monoclinic Cs3NaAuI2Cl (space group Pm) was studied in DFT (r2SCAN), where its ⟨d_NN⟩ (Na site, 6-fold coordination) equals 3.609 Å.